DFT results

| crystal | symmetry | system | theory | remark | midgap formation energy [eV] |
|---|---|---|---|---|---|
| ordered Zr0.75Ti0.25O2 | I-42m | native oxygen interstitial, at the chemical potential limit most favorable to the defect | r2SCAN with HSE06 band edges | further charges may be stable | 2.64 |